monoclinic Eu2InNbO6 [P21/c, no. 14]; DFT-r2SCAN; unit cell volume (20 atoms): 265.4 Å³
NaCl-type caesium fluoride; DFT-r2SCAN; unit cell volume (8 atoms): 217.6 Å³
tetragonal Al5PAs4 [I-4m2, no. 119]; DFT-PBEsol; unit cell volume: 448.2 Å³; number of atoms in the cell: 20
tetragonal IrNi2CuAl2 [P-4m2, no. 115]; DFT-PBEsol; unit cell volume: 89.35 Å³; number of formula units Z: 1
monoclinic MgFe3O2(PO4)2 [C2, no. 5]; r²SCAN+U; unit cell volume: 711.0 Å³; number of formula units Z: 4; volume per atom: 11.11 Å³
tetragonal La2AuCu [P4/mmm, no. 123]; DFT-PBEsol; unit cell volume: 97.31 Å³; number of atoms in the cell: 4; volume per atom: 24.33 Å³
monoclinic Mg2Cd3S2Se3 [Cm, no. 8]; DFT-HSE06; unit cell volume: 527.6 Å³; number of atoms in the cell: 20; volume per atom: 26.38 Å³
Mg6GeO8 [Fm-3m]; DFT-r2SCAN; unit cell volume: 592.1 Å³; number of formula units Z: 4